First-principles data

crystal	space group	theory	result
rhombohedral Zn4Ca2SrON4	R3m	r2SCAN	shear modulus G 84 GPa; Young modulus 207 GPa
double perovskite MoCoBa2O6	-	r2SCAN+U	shear modulus G 68.3 GPa; Young modulus 176 GPa; lateral contraction ratio ν 0.29; density ρ 6.56 g/cm3; inverse volume compressibility 140 GPa; universal anisotropic index 0.50